Mo6Ni3GaN2 (C2, no. 5)
functional: r2SCAN meta-GGA
net magnetic moment μ: 0.00 Bohr magnetons per atom

Fe2Pd6CuAg (Cm)
functional: GGA-PBEsol
net magnetic moment μ: 0.74 Bohr magnetons per atom

stannite-type CuMn2InSe4 (I-42m)
functional: r2SCAN meta-GGA
net magnetic moment μ: 0.00 Bohr magnetons per atom

AgIn3Sb2Te2 (P-4m2, no. 115)
functional: r2SCAN+rVV10
net magnetic moment μ: 0.00 Bohr magnetons per atom